When Rh6Mg2C (Fm-3m) is calculated with DFT (r2SCAN), the modulus of rigidity is 94.5 GPa, the E is 246 GPa, the transverse contraction ratio is 0.30, the ρ_calc is 9.27 g/cm³, the inverse volume compressibility is 210 GPa and the A_U is 0.28. When Rh3Te4 (C2/m) is calculated with r2SCAN+rVV10, the modulus of rigidity is 42 GPa and the E is 109 GPa. When Cu2ZnAsS4 (I-42m) is calculated with DFT (r2SCAN), the modulus of rigidity is 15.6 GPa, the E is 43.8 GPa, the transverse contraction ratio is 0.40, the ρ_calc is 4.26 g/cm³, the inverse volume compressibility is 76.0 GPa and the A_U is 0.08. We ran DFT (r2SCAN) on RuCr8 (I4/mmm) and found that its modulus of rigidity is 117 GPa, its E is 269 GPa, its transverse contraction ratio is 0.15, its ρ_calc is 7.34 g/cm³, its inverse volume compressibility is 129 GPa and its A_U is 0.04. We ran DFT (r2SCAN) on Ca2Al3Ge (Pmm2) and found that its modulus of rigidity is 34.8 GPa, its E is 84.2 GPa, its transverse contraction ratio is 0.21, its ρ_calc is 2.69 g/cm³, its inverse volume compressibility is 41.7 GPa and its A_U is 1.0. When Al3Au4AgSr2 (P-4m2) is calculated with DFT (r2SCAN), the modulus of rigidity is 16.8 GPa, the E is 47.0 GPa, the transverse contraction ratio is 0.40, the ρ_calc is 8.78 g/cm³, the inverse volume compressibility is 77.0 GPa and the A_U is 1.0. We ran DFT (r2SCAN) on Mo3W2Ta3 (Pmmm) and found that its modulus of rigidity is 103 GPa, its E is 274 GPa, its transverse contraction ratio is 0.32, its ρ_calc is 15.1 g/cm³, its inverse volume compressibility is 260 GPa and its A_U is 0.22. When In2Pd2Y (P2_1/m) is calculated with DFT (r2SCAN), the modulus of rigidity is 36.1 GPa, the E is 96.4 GPa, the transverse contraction ratio is 0.33, the ρ_calc is 8.29 g/cm³, the inverse volume compressibility is 96.2 GPa and the A_U is 0.35. We ran DFT (r2SCAN) on Mn2WSe4 (P1) and found that its modulus of rigidity is 21.2 GPa, its E is 52.8 GPa, its transverse contraction ratio is 0.24, its ρ_calc is 6.59 g/cm³, its inverse volume compressibility is 34.1 GPa and its A_U is 1.4. We ran DFT (r2SCAN) on Ga3Zn (P4/mmm) and found that its modulus of rigidity is 6.3 GPa, its E is 18.4 GPa, its transverse contraction ratio is 0.45, its ρ_calc is 6.76 g/cm³, its inverse volume compressibility is 62.9 GPa and its A_U is 1.4. We ran DFT (r2SCAN) on AlPtHf4 (I422) and found that its modulus of rigidity is 28.6 GPa, its E is 80.3 GPa, its transverse contraction ratio is 0.40, its ρ_calc is 13.1 g/cm³, its inverse volume compressibility is 138 GPa and its A_U is 1.7. When MoGaLi2O4 (P2/c) is calculated with r2SCAN+U, the modulus of rigidity is 66 GPa and the E is 167 GPa. We ran r2SCAN+rVV10 on La3IrS2 (Immm) and found that its modulus of rigidity is 33.5 GPa, its E is 87.8 GPa, its transverse contraction ratio is 0.31, its ρ_calc is 7.13 g/cm³, its inverse volume compressibility is 78.0 GPa and its A_U is 0.16. We ran DFT (r2SCAN) on MnCrVTi (P4mm) and found that its modulus of rigidity is 61.6 GPa, its E is 148 GPa, its transverse contraction ratio is 0.20, its ρ_calc is 6.15 g/cm³, its inverse volume compressibility is 82.7 GPa and its A_U is 0.33. We ran r2SCAN+rVV10 on Bi2AgO3F (P2_1/m) and found that its modulus of rigidity is 24.4 GPa, its E is 64.6 GPa, its transverse contraction ratio is 0.33, its ρ_calc is 8.77 g/cm³, its inverse volume compressibility is 59.4 GPa and its A_U is 1.6. We ran DFT (r2SCAN) on tetragonal CuSrO2 and found that its modulus of rigidity is 74.1 GPa, its E is 185 GPa, its transverse contraction ratio is 0.25, its ρ_calc is 5.78 g/cm³, its inverse volume compressibility is 118 GPa and its A_U is 0.61. Experiment gives CuSrO2 (Cmcm) a density of 5.32 g/cm³ (single crystal, X-ray density).